- pectolite (NaCa$_{2}$Si$_{3}$O$_{8}$(OH)), Ca monovacancy, 2i Wyckoff site with reduced coordinates (0.36, 0.42, 0.15): r2SCAN with HSE06 band edges zero phonon line (electron capture at charge -1) 3.81 eV, relaxation energy (electron capture at charge -1) 1.29 eV, mean phonon energy (electron capture at charge -1) 82 meV, lower bound on the Huang Rhys factor (electron capture at charge -1) 15.8, classical barrier to nonradiative capture (electron capture at charge -1) 1.23 eV, emission peak if radiative (electron capture at charge -1) 2.52 eV
- LaPt$_{3}$B (Imma): r2SCAN states at Fermi level with spin-orbit coupling 0.55 per eV per atom, cohesive energy with spin-orbit coupling 5.99 eV/atom
- MgCd$_{5}$S$_{4}$Te$_{2}$ (Cm), Zn dopant on a Cd site (site 3 of 5), 1 of 15 replaced: r2SCAN substitution energy -0.19 eV
- Ti$_{2}$Co$_{2}$Sn (R-3m): r2SCAN mean Bader basin volume (Ti) 11.0 Å³, mean Bader basin volume (Co) 15.3 Å³, mean Bader basin volume (Sn) 20.1 Å³
- Eu2O2Cl (P-3m1): r2SCAN net moment 2.60 μB per atom
- I-Cu$_{2}$WS$_{4}$, W-on-S antisite defect: HSE06 transition level below conduction band (+2/+1) 1.81 eV, transition level above valence band (+1/0) 1.16 eV, transition level below conduction band (+1/0) 1.17 eV, transition level above valence band (0/-1) 1.75 eV, transition level below conduction band (0/-1) 0.57 eV, transition level above valence band (-1/-2) 2.31 eV
- Sc3P2Se (Immm): MACE-MPA-0 (machine-learned potential) bulk modulus 88 GPa
- Cu$_{2}$MgSiS$_{4}$ (I-42m): r2SCAN+rVV10 density 3.48 g/cm³, energy above competing phases 8 meV/atom, cohesive energy 4.24 eV/atom [experiment: Cu2MgSiS4 (phase not stated): density 3.392 g/cm³ (X-ray density, orthorhombic)]
- Na2AuSb (Cmcm), Cr on Na's site: r2SCAN+rVV10 with HSE06 band edges zero phonon line (electron capture at charge +1) 0.44 eV, relaxation energy (electron capture at charge +1) 0.14 eV, mean phonon energy (electron capture at charge +1) 11 meV, lower bound on the Huang Rhys factor (electron capture at charge +1) 12.7, classical barrier to nonradiative capture (electron capture at charge +1) 0.15 eV, emission peak if radiative (electron capture at charge +1) 0.30 eV
- CoNi3Cu (R3m): r2SCAN field gradient Vzz (Co) 2.61 ×10²¹ V/m², field gradient's asymmetry (Co) 0.00, quadrupole coupling size (Co) 26.5 MHz, highest NQR line (Co) 5.69 MHz, field gradient Vzz (Cu) -0.20 ×10²¹ V/m², field gradient's asymmetry (Cu) 0.00
- Ba$_{2}$TeSe (Pmmn): r2SCAN+rVV10 theoretical band gap 1.97 eV
- Y$_{6}$Rh$_{2}$Sn (Immm): r2SCAN unscreened plasma energy of free electrons 1.72 eV, least unscreened plasma energy over polarisations 1.51 eV, lowest plasmon 12.78 eV, sunlight absorbed by an opaque piece 46 %, daylight through a 10 nm film 25 %, width of hyperbolic range 0.00 eV
- Ba$_{2}$P$_{2}$S$_{6}$ (P2$_{1}$/c), H interstitial defect, growth conditions giving the lowest defect formation energy: r2SCAN+rVV10 with HSE06 band edges formation energy with Fermi level in mid gap 1.87 eV
- Sr2AgGa7 (P-4m2): r2SCAN resistivity times mean free path along worst axis 34.8 ×10⁻¹⁶ Ω m²
- IrVO$_{5}$ (C2/c): r2SCAN volume 13.1 Å³ per atom
- Pb$_{8}$S$_{5}$Se$_{3}$ (Pm), neutral Se monovacancy (site 3 of 3), periodic cell with 32 atoms: PBEsol (remark: doubtful) net spin moment of the cell 0.208 μB, largest spin moment on one atom 0.023 μB